Simulation summary

formula, space group, functional, volume of the unit cell (hexagonal axes) [Å³], number of atoms in the cell, volume per atom [Å³]
rhombohedral Cd2Zn3Al, R-3m, vdW-DF-cx, 316.7, 18, 17.59